DFT results

When rutile SnO2 is calculated with DFT (r2SCAN), the conventional cell volume is 72.50 Å³, the number of formula units Z is 2 and the volume per atom is 12.08 Å³.
When rhombohedral MgGa2As2O7 (space group R32) is calculated with hybrid DFT (HSE06), the unit-cell volume (hexagonal axes) is 496.2 Å³ and the number of formula units Z is 3.